DFT results

crystal; symmetry; case; theory; result
ordered Mg₀.₇₅Hg₀.₂₅S; P-43m; point defect Oᵢ; the study of a defect in HSE06 (with r2SCAN's lattice and size correction); "donor ionisation energy EC − ED calculated with HSE06 2.35 eV; EA − E_VBM of the defect (HSE06) 2.41 eV; HSE06 energy separation between the deepest defect level and the nearest band edge 0.67 eV"
BeSiAsP; Cc; point defect W(Si); the study of a defect in HSE06 (with r2SCAN's lattice and size correction); "donor ionisation energy EC − ED calculated with HSE06 1.40 eV; EA − E_VBM of the defect (HSE06) 1.55 eV; HSE06 energy separation between the deepest defect level and the nearest band edge 0.30 eV"
BiAl3Te6; P-31c; Te vacancy; the study of a defect in HSE06 (with r2SCAN's lattice and size correction); "donor ionisation energy EC − ED calculated with HSE06 1.61 eV; EA − E_VBM of the defect (HSE06) 1.91 eV; HSE06 energy separation between the deepest defect level and the nearest band edge 0.89 eV"
ordered Ga₀.₇₅Al₀.₂₅N; Pm; point defect As(Al); the study of a defect in HSE06 (with r2SCAN's lattice and size correction); "donor ionisation energy EC − ED calculated with HSE06 0.95 eV; HSE06 energy separation between the deepest defect level and the nearest band edge 0.95 eV"
Ba2Sr4Al3Sb3O18; I4/mmm; O vacancy; the study of a defect in HSE06 (with r2SCAN's lattice and size correction); donor ionisation energy EC − ED calculated with HSE06 1.62 eV
β-silicon nitride; -; point defect S(N); the study of a defect in HSE06 (with r2SCAN's lattice and size correction); "donor ionisation energy EC − ED calculated with HSE06 1.84 eV; EA − E_VBM of the defect (HSE06) 3.93 eV; HSE06 energy separation between the deepest defect level and the nearest band edge 1.84 eV"